DFT results

CaMg2AsBi (P3m1) | LDA | volume of the unit cell (5 atoms) 126.7 Å³ | volume per atom 25.35 Å³
Al3CoHf2 (Cmmm) | r²SCAN | volume of the unit cell 196.1 Å³ | number of formula units Z 2
Li7Nb (Fm-3m) | HISS | volume of the unit cell 626.9 Å³ | number of formula units Z 4 | volume per atom 19.59 Å³
Sb4Te (R-3m) | r2SCAN+D4 | volume of the unit cell (hexagonal axes) 3810 Å³ | number of atoms in the cell 120
TiTa (Cmmm) | MACE-MPA-0 (machine-learned potential) | volume of the unit cell 70.11 Å³ | number of formula units Z 2 | volume per atom 17.53 Å³
LuSbO3 (R-3) | r²SCAN | volume of the unit cell (hexagonal axes, 30 atoms) 455.1 Å³
ZnSc2Zr3 (P4/mmm) | r2SCAN+D3(BJ)-ATM | volume of the unit cell (6 atoms) 130.0 Å³
Ga3Ni6Nb2Hf (Immm) | r²SCAN | volume of the unit cell (24 atoms) 318.4 Å³ | volume per atom 13.27 Å³
MoBe6Hg32LiSe40 (P-4) | r2SCAN+rVV10 | volume of the unit cell 2121 Å³ | number of formula units Z 1
sodium gallate (R-3m) | r²SCAN | volume of the unit cell (hexagonal axes) 122.4 Å³ | number of formula units Z 3
aluminum telluride (I41md) | PBEsol | volume of the unit cell (20 atoms) 691.8 Å³
Y2Lu4O9 (R3) | MACE-MPA-0 (machine-learned potential) | volume of the unit cell (hexagonal axes, 45 atoms) 588.6 Å³